Calculated properties

BOF in Cm by r2SCAN+rVV10 (remark: elastically unstable) => elastic constant C11 21.4 GPa, elastic constant C12 2.6 GPa, elastic constant C13 15.8 GPa, elastic constant C22 551 GPa, elastic constant C23 1.2 GPa, elastic constant C33 20.8 GPa
CaTi₄Sn₃O₁₂ in Pmmn by HSE06 => computed smallest direct gap 2.45 eV